r²SCAN+rVV10 gives NbNi2 (Immm, No. 71) a conventional cell volume of 76.30 Å³ and a number of formula units Z of 2.
r²SCAN+rVV10 gives Tl4ScIn3S8 (Cc, No. 9) a conventional cell volume of 1757 Å³ and a number of formula units Z of 4.
PET-OMat-S (machine-learned potential) predicts that Mn2Co21B6 (Fm-3m, No. 225) has a conventional cell volume of 1117 Å³, a number of formula units Z of 4 and a volume per atom of 9.627 Å³.
LDA predicts that InGaNSb (Pmc21, No. 26) has a conventional cell volume (8 atoms) of 165.5 Å³ and a volume per atom of 20.69 Å³.
r2SCAN gives BaCrV2O8 (P-3m1, No. 164) a conventional cell volume of 181.8 Å³, a number of atoms in the cell of 12 and a volume per atom of 15.15 Å³.
HSE06+D3 predicts that Al(CH4ON2)(CH4PO3N2)(CH5PO3N2)2(OH)2 (P1, No. 1) has a conventional cell volume (48 atoms) of 464.2 Å³.
r²SCAN+rVV10 predicts that AgMnCl3 (P6322, No. 182) has a conventional cell volume of 211.5 Å³ and a number of atoms in the cell of 10.
r2SCAN predicts that In2Hf3N4 (P-3m1, No. 164) has a conventional cell volume (Z = 1) of 149.8 Å³.